Calculated properties

Within HSE, the N_i-N_i associate in Si (remark: shallow levels aren't counted) is found to have a sole stable charge state q of 0 e.